formula & space group & method & result \\
\hline
monoclinic RbNiMoO$_4$F & No. 15 & DFT-r2SCAN & unit cell volume (32 atoms) 485.1 Å³ \\
tetragonal SrMg$_6$In$_2$ & No. 123 & PET-OMat-S (machine-learned potential) & unit cell volume (Z = 1) 236.1 Å³ \\
MnP-type NiSi & - & DFT-r2SCAN & unit cell volume (8 atoms) 95.12 Å³; volume per atom 11.89 Å³ \\
rhombohedral InGaSe$_3$ & No. 160 & r2SCAN+rVV10 & unit cell volume (hexagonal axes) 378.6 Å³; number of atoms in the cell 15 \\
tetragonal GaO & No. 84 & DFT-r2SCAN & unit cell volume 132.8 Å³; number of formula units Z 4; volume per atom 16.60 Å³ \\
orthorhombic DyScRu$_4$Si$_2$C$_2$ & No. 38 & DFT-PBEsol & unit cell volume (20 atoms) 285.6 Å³ \\
orthorhombic SrCaTiSnO$_6$ & No. 47 & rigid-ion Morse (force field) & unit cell volume 124.5 Å³; number of atoms in the cell 10 \\
trigonal Sc$_5$YO$_9$ & No. 156 & DFT-PBEsol & unit cell volume 168.3 Å³; number of formula units Z 1; volume per atom 11.22 Å³ \\
YCuSnS₃ & P2₁/m & PET-OMAD-S (machine-learned potential) & unit cell volume (Z = 2) 248.0 Å³ \\
orthorhombic KPbAs & No. 62 & r2SCAN+rVV10 & unit cell volume 391.4 Å³; number of formula units Z 4 \\
monoclinic La$_2$Y$_2$N$_2$S$_3$ & No. 12 & DFT-PBE & unit cell volume (Z = 2) 421.0 Å³; volume per atom 23.39 Å³ \\
monoclinic HfTa$_2$BeB$_5$ & No. 5 & DFT-r2SCAN & unit cell volume (Z = 2) 172.6 Å³ \\
orthorhombic BaFeN$_3$ & No. 38 & DFT-r2SCAN & unit cell volume (20 atoms) 340.8 Å³ \\
hexagonal NaSnSb & No. 186 & optB88-vdW & unit cell volume (6 atoms) 198.7 Å³; volume per atom 33.12 Å³ \\
rhombohedral MgHfN$_2$ & No. 166 & DFT-r2SCAN & unit cell volume (hexagonal axes) 134.5 Å³; number of formula units Z 3; volume per atom 11.21 Å³ \\
tetragonal BaCaMg & No. 129 & DFT-HSE06 & unit cell volume 258.4 Å³; number of atoms in the cell 6 \\
monoclinic GaAl$_3$N$_3$As & No. 8 & DFT-HSE06 & unit cell volume (16 atoms) 212.0 Å³; volume per atom 13.25 Å³ \\
Ni7O8 & Fm-3m & DFT-r2SCAN & unit cell volume (Z = 4) 562.8 Å³ \\
Rb2SeI2Cl4 & I4/m & r2SCAN+rVV10 & unit cell volume (Z = 2) 577.4 Å³ \\
trigonal MgCdZn$_2$S$_4$ & No. 156 & MACE-MPA-0 (machine-learned potential) & unit cell volume 179.3 Å³; number of atoms in the cell 8 \\
tetragonal Zr$_3$Au$_2$In & No. 123 & DFT-r2SCAN & unit cell volume 122.0 Å³; number of atoms in the cell 6; volume per atom 20.34 Å³ \\
rhombohedral Cd$_5$SeTe$_4$ & No. 160 & PET-OMAD-S (machine-learned potential) & unit cell volume (hexagonal axes) 989.4 Å³; number of formula units Z 3; volume per atom 32.98 Å³ \\
trigonal Sc$_7$PbB$_{12}$Bi & No. 156 & r2SCAN+rVV10 & unit cell volume (42 atoms) 518.3 Å³; volume per atom 12.34 Å³ \\
monoclinic FeSe$_2$ & No. 12 & DFT-PBEsol & unit cell volume 297.6 Å³; number of formula units Z 6 \\